First-principles data

According to r2SCAN+rVV10, TlSnO3 (space group R-3) has a crystallographic density Dx of 8.40 g/cm3, a decomposition energy (negative if stable) of 149 meV per atom, a cohesive energy of 4.22 eV/atom and a Fermi-level density of states of 0.40 per eV per atom.